Simulation summary

| formula | space group | functional | remark | result |
|---|---|---|---|---|
| Fe2Ti3O8 | P43212 | r2SCAN+U | - | conventional cell volume 608.4 Å³; number of formula units Z 4 |
| AgCuMgGeTe4 | I-4 | DFT-r2SCAN | - | cell volume (Z = 2) 481.8 Å³ |
| Ni₄Co₄Fe | I4/mmm | EAM (force field) | - | volume of the conventional unit cell 199.3 Å³; number of formula units Z 2 |
| VNb₃Ti₂N₆ | P3m1 | SevenNet-l3i5 (machine-learned potential) | - | conventional cell volume 122.2 Å³; number of formula units Z 1 |
| RuCuLiF₆ | Pc | DFT-r2SCAN | - | unit cell volume (Z = 2) 202.1 Å³ |
| RuLaBa₂O₆ | C2/m | vdW-DF-cx | - | volume of the conventional unit cell 311.7 Å³; number of formula units Z 2 |
| InHgAsS | R3m | PET-MAD-S 1.6 (machine-learned potential) | - | unit cell volume (hexagonal axes) 329.0 Å³; number of atoms in the cell 12 |
| VSeCl | P21/m | r2SCAN+D3(BJ) | doubtful: it relaxed to a cell whose proportions differ from the given one's by over 8% | unit cell volume (6 atoms) 129.0 Å³; volume per atom 21.50 Å³ |